formula  space group  theory  remark  result
AgAl$_2$CuSe$_4$  Amm2  r²SCAN  -  unit cell volume (Z = 2) 369.2 Å³; volume per atom 23.08 Å³
zinc blende boron nitride  -  PBE  -  unit cell volume 47.74 Å³; number of atoms in the cell 8
As$_4$CsIrRu$_3$Sr  Pmm2  r²SCAN  -  conventional cell volume (10 atoms) 223.0 Å³
Cu2InAlSe4  I-4  HSE06  -  volume of the conventional unit cell 374.1 Å³; number of formula units Z 2; volume per atom 23.38 Å³
Ti2PtSiGe  I4/m  HSE06  -  unit cell volume (40 atoms) 601.4 Å³; volume per atom 15.04 Å³
CaCN$_2$ (calcium cyanamide)  R-3m  BLYP  -  conventional cell volume (hexagonal axes) 183.6 Å³; number of atoms in the cell 12
CrRu3Al2  Cmmm  SOGGA11  doubtful  cell volume 159.5 Å³; number of formula units Z 2
beta-BaO$_8$P$_2$Zr  -  PBEsol  -  cell volume 179.7 Å³; number of atoms in the cell 12